With hybrid DFT (HSE06), we obtain for PdRh2Te6 (space group P-31m) a theoretical band gap with spin-orbit coupling of 0.00 eV.
Calculations on GaGeS (space group R-3m) with r2SCAN+rVV10 yield a highest phonon frequency of 330 cm-1, a mean phonon frequency of 205 cm-1, a Debye temperature of the mean phonon frequency of 393 K, a widest phonon gap of 30 cm-1, a zero point energy of 38.1 meV/atom and an isochoric specific heat at 298 K of 0.390 J/(g K).